First-principles data

cubic BZO, (110) surface plane, terminated by half a layer of O over BaZrO; DFT (r2SCAN); outward relaxation of surface O atoms relative to the slab center: -0.44 Å
Ca2CdO3 in P-3m1; GW (G0W0@r2SCAN); calculated minimum vertical band gap: 4.460 eV
filled skutterudite Os4BaSb12, neutral Sb monovacancy, supercell of 34 atoms; SCAN+rVV10; density of states within about 0.4 eV of the Fermi energy: 0.509 states/eV per atom
SnCu2I4 in C2/m, monoclinic; r2SCAN+rVV10 shifted to the HSE06 gap; n(589 nm) for E ⊥ bc: 2.56; index of refraction along b at a wavelength of 589 nm: 2.70; refractive index n in the crystallographic c direction at λ = 589 nm: 2.76
MnVCaP2 in I-4m2, tetragonal; DFT (r2SCAN) (remark: metallic, and in good metals electrons carry most of the heat); B/G: 2.01; P-wave velocity VP: 5.00 km s⁻¹; sound velocity vT (shear mode): 2.73 km s⁻¹; average sound velocity: 3.05 km s⁻¹; θD: 349 K; minimum phonon thermal conductivity: 0.86 W/(m·K)
KAlMo2O8 in P-3m1; r2SCAN+rVV10; splitting between the lowest and next conduction bands at the conduction band minimum: 0.00 eV; minimum VB1–VB2 splitting over states near the VBM: 0.09 eV; smallest principal effective mass of holes: 1.98 m₀; splitting between the spin-up and spin-down valence band maxima: 0.00 eV; energy separation between the highest and second-highest valence bands at the VBM k-point: 0.35 eV
VUCsBr6 in P312, trigonal; hybrid DFT (HSE06); calculated bandgap: 3.06 eV
Sn2AuLa8 in C2/m, monoclinic, 119Sn Mössbauer spectrum; DFT (r2SCAN); isomer shift (IS) at the Sn site relative to CaSnO3 or SnO2: 1.84 mm/s; Mössbauer quadrupole splitting of tin: -0.47 mm/s; electric field gradient Vzz at Sn: 5.44 ×10²¹ V/m²; (Vxx − Vyy)/Vzz at the Sn site: 0.46
monoclinic Cu2GeSe3 (010) on perovskite YScO3 (100); r2SCAN+rVV10; work per unit area to separate the interface into two free surfaces: 1.14 J/m^2; minimum interfacial distance: 1.84 Å; dipole-induced potential shift at the interface: 1.58 eV
MoTa5 in Cmmm, orthorhombic, at 16 gigapascals; DFT (LDA); density of states within about 0.2 eV of the Fermi energy: 1.069 states/eV per atom
Cu2CdGeO4 in I-42m; DFT (r2SCAN); formation energy per atom: -1.05 eV atom⁻¹
VRuYO6 in P-1, triclinic; DFT (r2SCAN); calculated density: 4.93 g/cm3; decomposition energy ΔEd (compound minus competing phases): 129 meV atom⁻¹; cohesion energy: 6.04 eV atom⁻¹